First-principles data

## ZrAgZn2 (space group Fm-3m)
r2SCAN+SOC results
conventional cell volume (16 atoms): 265.3 Å³

## LuTlTe2 (space group I4/mcm)
SevenNet-0 (machine-learned potential) results
cell volume (Z = 4): 579.5 Å³
volume per atom: 36.22 Å³

## MgHg4Se5 (space group I-4m2)
r2SCAN+rVV10 results
unit cell volume (20 atoms): 567.6 Å³

## Ta4CN (space group P312)
PET-OMat-S (machine-learned potential) results
cell volume V (18 atoms): 246.5 Å³
volume per atom: 13.70 Å³

## Cu3ZrO4 (space group C2/m)
r2SCAN+U results
conventional cell volume (16 atoms): 210.1 Å³

## Ba2YCu4O8 (space group Cmmm)
revPBE results
cell volume (30 atoms): 427.8 Å³

## Hf3TiFe8 (space group R3m)
GGA-PBEsol results
remark: doubtful
cell volume (hexagonal axes, 36 atoms): 477.5 Å³

## Au (space group Im-3m)
GGA-PBE results
unit cell volume (2 atoms): 35.91 Å³

## RhCo (space group P-6m2)
GGA-PBEsol results
volume of the conventional unit cell (Z = 4): 97.49 Å³

## B6PBi3Sb2 (space group P3m1)
r²SCAN results
cell volume: 219.2 Å³
number of formula units Z: 1

## Ga5AlN6 (space group P3m1)
PET-MAD-S 1.6 (machine-learned potential) results
unit cell volume: 134.6 Å³
number of atoms in the cell: 12
volume per atom: 11.22 Å³

## TaNb2C3 (space group Immm)
SevenNet-0 (machine-learned potential) results
unit-cell volume: 136.5 Å³
number of formula units Z: 2

## Ni6Pd2Sn3Sb (space group Pmm2)
MACE-MPA-0 (machine-learned potential) results
volume of the unit cell: 199.1 Å³
number of atoms in the cell: 12

## NbPtCu (space group P-6m2)
GGA-PBEsol results
conventional cell volume: 43.72 Å³
number of formula units Z: 1

## CuCoS2 (space group P2_1/m)
r²SCAN results
unit-cell volume: 128.2 Å³
number of atoms in the cell: 8

## KPbSb (space group P4/nmm)
LDA results
volume of the unit cell: 214.5 Å³
number of atoms in the cell: 6

## rock-salt SnSe (space group Fm-3m)
GGA-PBEsol results
volume of the conventional unit cell (Z = 4): 210.1 Å³

## Li4NiCu7Si4 (space group P-43m)
r²SCAN results
unit-cell volume: 182.2 Å³
number of atoms in the cell: 16

## Sn2GeSi5 (space group P-42m)
SevenNet-0 (machine-learned potential) results
volume of the unit cell (8 atoms): 190.4 Å³

## Ca4AsS2Cl (space group I4/mmm)
r2SCAN+D3(BJ) results
volume of the unit cell: 383.5 Å³
number of formula units Z: 2

## CdSb (space group Pbca)
HSE06+D3 results
cell volume: 441.8 Å³
number of formula units Z: 8

## GaInSSe (space group R3m)
r²SCAN results
remark: doubtful: the cell's symmetry or starting geometry may have kept it from a lower structure
unit cell volume (hexagonal axes): 265.8 Å³
number of atoms in the cell: 12
volume per atom: 22.15 Å³

## Sr2AlNbO6 (space group I4/m)
HSE results
remark: doubtful
unit-cell volume (20 atoms): 234.8 Å³
volume per atom: 11.74 Å³

## Mg5S4Te (space group I-4m2)
PET-OMat-S (machine-learned potential) results
volume of the unit cell: 501.8 Å³
number of formula units Z: 2